First-principles data

At the HSE level, a Cu interstitial defect in alpha-Al2O3 (#167) shows a ZPL (e⁻ capture at q = +2) of 5.34 eV, a lattice reorganization energy λ (e⁻ capture, initial q = +2) of 1.51 eV, a mean energy of the phonons coupled to electron capture by a center of charge +2 of 88 meV, a HR factor S, lower limit (e⁻ capture, charge state +2) of 17.1, a classical barrier for nonradiative electron capture in the +2 charge state of 2.43 eV and a peak photon energy emitted if electron capture by the +2 charge state is radiative of 3.83 eV.

According to r2SCAN with HSE06 band edges, Zr replacing La in LaSeF (#194) (remark: further charges may be stable) has a zero-phonon line (ZPL) for hole capture at q = 0 of 2.26 eV, a reorganization energy for hole capture by the q = 0 defect of 0.60 eV, an average vibrational quantum for hole capture by a center of charge 0 of 24 meV, a lower bound on the Huang–Rhys factor S for hole capture in charge state 0 of 24.9, a classical activation energy for non-radiative capture of a hole by the defect with charge 0 of 1.14 eV and a peak emission energy Eem for hole capture at charge 0 (if radiative) of 1.66 eV.